{"formula": "Pb2Sn2Se2STe", "sg": "Pmmm", "xc": "r2SCAN+rVV10", "unit cell volume [Å³]": 227.5, "number of formula units Z": 1, "volume per atom [Å³]": 28.43}
{"formula": "MgSnSiO5", "sg": "Amm2", "xc": "PBE", "cell volume [Å³]": 368.4, "number of atoms in the cell": 32, "volume per atom [Å³]": 11.51}
{"formula": "GeSb2Te4", "sg": "I-4m2", "xc": "LDA", "conventional cell volume [Å³]": 427.9, "number of atoms in the cell": 14}
{"formula": "AuSn2SiAs3", "sg": "R3m", "xc": "r2SCAN+rVV10", "conventional cell volume (hexagonal axes, Z = 3) [Å³]": 543.1, "volume per atom [Å³]": 25.86}